First-principles data

r2SCAN+U predicts that ZnCoF6 (R-3) has a bulk modulus K of 44 GPa.
r2SCAN+rVV10 gives C6H7O2P (Pna21) an elastic constant C44 of 6.6 GPa, an elastic constant C55 of 5.9 GPa and an elastic constant C66 of 8.4 GPa.
r2SCAN gives Ca2Ag4InSn3 (P-4m2) a spectral width of the hyperbolic regime of 0.00 eV and an interband ε_2 averaged over 800–2500 nm of 29.
SCAN+rVV10 predicts that TaNbVN3 (Cm) (remark: doubtful: it includes the strain energy of another functional's geometry) has a formation enthalpy of -1.37 eV/atom.
HSE06, with r2SCAN's spin-orbit correction and a shift set by hand gives Mg2In2Se5 (P-3m1) (wavelength: 670, thickness: 2000, diameter: 20, bias: 3, gap: HSE06, bands: semilocal, shift: 0.38) (remark: with an input set by hand) a computed band gap energy E_g of the photodiode material of 1.70 eV.
r2SCAN+rVV10 gives K2MnHf3S8 (R3m) a spin-orbit-corrected cohesive energy E_coh of 5.17 eV/atom.
r2SCAN+rVV10 with HSE06 band edges predicts that N on the Te site in BaGaAlTe4 (P4/nbm) (remark: further charges may be stable) has an E_ZPL (electron capture, initial charge 0) of 1.20 eV, a Franck–Condon shift for electron capture at charge 0 of 0.75 eV, an average phonon energy for electron capture in charge state 0 of 25 meV and a classical energy barrier to non-radiative electron capture by the defect in charge state 0 of 0.07 eV.
vdW-DF-cx gives KZn4(BO3)3 (P2/c) an a of 6.861 Å, a lattice constant b of 5.011 Å, a cell parameter along the c axis of 12.484 Å and an angle between the a and c axes of 92.10 deg.
r2SCAN gives ZrCo2Ga3 (Cmcm) a per-atom electron population of the occupied Zr(4d) states of 3.0, an occupied Zr 4d band centre relative to E_F of -2.35 eV, a per-atom electron population of the occupied Co(3d) states of 7.9, an occupied Co 3d band centre relative to E_F of -1.92 eV, a per-atom electron population of the occupied Ga(4s) states of 1.1 and an occupied Ga 4s band centre relative to E_F of -7.10 eV.
r2SCAN predicts that CsAlS2 (Ama2) has an a of 5.843 Å, a lattice constant b of 12.72 Å, a cell parameter along the c axis of 7.485 Å, a ρ of 2.675 g/cm³, an average nearest-neighbor distance ⟨d_NN⟩ of 2.579 Å and an average distance from S to its 2 nearest neighbors of 2.257 Å.
r2SCAN gives Ba2BN2H (Pnma) a computed E_g^dir of 2.73 eV.
B3LYP predicts that NaCaB5O6(OH)6·5H2O (P-1) has a formation enthalpy of -1.73 eV/atom.
r2SCAN predicts that Ca2YSnO (P4/mmm) has an average volume per atom of 21.9 Å³/atom.
r2SCAN predicts that SrRu2Ge2 (I4/mmm) has an elastic constant C11 of 189 GPa, an elastic constant C12 of 56.0 GPa, an elastic constant C13 of 48.0 GPa, an elastic constant C33 of 102 GPa, an elastic constant C44 of 54.5 GPa and an elastic constant C66 of 78.6 GPa.
r2SCAN predicts that CaLu2O4 (Fd-3m) (T = 300 K) has a lattice thermal conductivity κ_L of 15 W/(m·K), a k_L (no isotope scattering) of 15 W/(m·K), a lattice thermal conductivity at a grain size of 100 nm of 6.3 W/(m·K), a phonon thermal diffusivity D_ph of 6.5 mm²/s, a C_V of 2.27 MJ/(m³ K) and an anharmonic linewidth/frequency (heat-capacity-weighted, %) of 1.7.
HSE06+BSE gives alpha-ZnCl2 a binding energy of the lowest Q = 0 exciton of 0.811 eV, an energy of the first bright exciton of 4.937 eV and a RI at 589 nm (incl. excitons) of 1.856. Experiment gives ZnCl2 (I-42d) a refractive index of 1.713 (α, at 589 nm, higher of two principal indices).
a model fitted to full electron-phonon transport (PBEsol, on bands fitted to HSE06's, with spin-orbit coupling) gives zinc-blende BePo a peak directionally averaged thermoelectric power factor for holes, predicted by a model fit to full matrix elements of 26 μW/(cm K²).
r2SCAN gives Fe4Sb3 (C2/m) a mean Fe Bader volume of 12.7 Å³ and a mean Sb Bader volume of 24.6 Å³.
HSE06 predicts that N on the O site in o-HfO2 (Pca21) (4a site at (0.13, 0.43, 0.36)) (remark: further charges may be stable) has a PL FWHM (300 K, electron capture, initial charge 0) of 0.69 eV.
r2SCAN+rVV10 predicts that PaO2Br (Cmcm) has a m_e* of 16.00 m_0.
r2SCAN+rVV10 with HSE06 band edges predicts that C2/m TaAs2(20-1) on I-42d SiO2(001) (remark: this method failed a lab check: a barrier's change between two metals on one substrate) has an n-type barrier height of 3.25 eV and a p-type barrier height of 4.57 eV.
r2SCAN gives BaPdGa (Pbcm) a real dielectric function ε_1(633 nm) of -5.4 and an imaginary part of the dielectric function at 633 nm of 20.
r2SCAN predicts that Sc13In2 (P-1) has a worst-axis ρ_0λ of 52.3 ×10⁻¹⁶ Ω m² and a charge-current spin polarization P_j of -9 %.
r2SCAN+rVV10 with HSE06 band edges predicts that AgGaTe2(110) [I-42d] covered by TiH2(112) [I4/mmm] (remark: this method failed a lab check: a barrier's change between two metals on one substrate) has an n-type barrier height of 0.361 eV and a p-type barrier height of 0.698 eV.
r2SCAN + SOC predicts that C16H15N3O4 (P-1) has a SOC-induced valence-band spin splitting of 0.00 meV, a linear spin-splitting coefficient for holes of 0.00 eV Å, a spin splitting Δ_CB of 0.00 meV and a k-linear conduction-band spin-splitting coefficient of 0.00 eV Å.
r2SCAN predicts that ZrTiSn (P4/nmm) has a g(E_F) of 0.54 per eV per atom.
r2SCAN+rVV10 predicts that 2H-NbS2 has an abs(C_Q) for S of 6.02 MHz and a highest pure quadrupole resonance frequency of sulfur of 3.01 MHz.
r2SCAN+rVV10 with HSE06 band edges gives a Hg vacancy defect in HgZnSe2 (I-42d) (at the defect's most favorable μ limit) a ΔE_f(q = +2) with the Fermi energy at the VBM of 1.53 eV, a ΔE_f(q = +1) with the Fermi energy at the VBM of 2.46 eV, a ΔE_f(q = 0) with the Fermi energy at the VBM of 1.77 eV, a ΔE_f(q = -1) with the Fermi energy at the VBM of 2.04 eV and a ΔE_f(q = -2) with the Fermi energy at the VBM of 2.38 eV.
r2SCAN predicts that Zr5Rh4Cu (P4/mmm) has a per-atom electron population of the occupied Zr(4d) states of 3.0, an occupied Zr 4d band centre relative to E_F of -2.79 eV, a per-atom electron population of the occupied Rh(4d) states of 8.3, an occupied Rh 4d band centre relative to E_F of -3.25 eV, a per-atom electron population of the occupied Cu(3d) states of 9.6 and an occupied Cu 3d band centre relative to E_F of -3.30 eV.
r2SCAN predicts that the complex formed by N on the Te site and a Te vacancy defect in ZnTe (remark: the host may rearrange around N_Te–v_Te(-1); N_Te–v_Te can rearrange into a lower defect) has a metastable (1-/0) level relative to the valence band maximum of 0.51 eV.
r2SCAN gives Ca4Hg3Sb (Im-3m) a ρ of 6.77 g/cm³, an energy relative to competing phases of 32 meV/atom, a cohesive energy per atom of 2.28 eV/atom and a Fermi-level density of states of 0.76 per eV per atom.
r2SCAN gives a PtGe2 contact on H-terminated diamond(100) an interface energy per unit area of 1.56 J/m².